sulvanite-type copper tantalum sulfide, temperature: 300, mass of: Ta, mass: 50.9 | Boltzmann equation in r2SCAN, with Ta's mass set to 50.9 | mean lattice thermal conductivity at 300 K by the Boltzmann equation in r2SCAN, with one element's mass changed 3.91 W/(m K) | lattice thermal conductivity in its best direction at 300 K by the Boltzmann equation in r2SCAN, with one element's mass changed 3.91 W/(m K) | lattice thermal conductivity in its worst direction at 300 K by the Boltzmann equation in r2SCAN, with one element's mass changed 3.91 W/(m K) | ratio of the best direction's lattice thermal conductivity to the worst's at 300 K by the Boltzmann equation in r2SCAN, with one element's mass changed 1.00 | mean lattice thermal conductivity with one isotope of each element at 300 K by the Boltzmann equation in r2SCAN, with one element's mass changed 3.94 W/(m K) | mean width of the phonons, as a share of their frequency, at 300 K by the Boltzmann equation in r2SCAN, with one element's mass changed 2.46 %